Computed values

1. Cs2BaVI6 (P31c): GGA-PBE net magnetic moment 3.0 μB per formula unit
2. Os2ZrAl (Fm-3m): GGA-PBE net magnetic moment 0.00 μB per formula unit
3. Mg3NiO4 (I4/mmm): r2SCAN+U+rVV10 magnetic moment 0.00 μB/formula unit
4. kagome Fe3Sn2: revPBE total magnetic moment per formula unit 6.27 μ_B
5. Ir2PtCo3 (P4/mmm): r2SCAN-L (remark: another spin order may be lower) total magnetic moment 3.78 μB per formula unit
6. RhNbO4 (Imma): r²SCAN total magnetic moment 0.00 μB per formula unit
7. Li3GdAs2 (P-3m1): r²SCAN (remark: other calculations of this phase find no net moment) total magnetic moment 7.00 μB per formula unit
8. VSnSe4 (C2/m): r²SCAN (remark: other calculations of this phase find no net moment) net moment per formula unit 1.07 μB